Computed values

Within r2SCAN, Hf2ZrTiO8 (R3m) is found to have a conventional cell volume (hexagonal axes) of 376.0 Å³ and a number of atoms in the cell of 36. Within r2SCAN, YCo3GeB (P6/mmm) is found to have a conventional cell volume of 149.2 Å³, a number of formula units Z of 2 and a volume per atom of 12.43 Å³. Within PBEsol, ScGaCo2 (I4/mmm) is found to have a conventional cell volume of 101.4 Å³, a number of atoms in the cell of 8 and a volume per atom of 12.67 Å³. Mg2Ru2O7 (Fd-3m) was studied in r2SCAN, where its conventional cell volume (88 atoms) equals 963.1 Å³ and its volume per atom equals 10.94 Å³.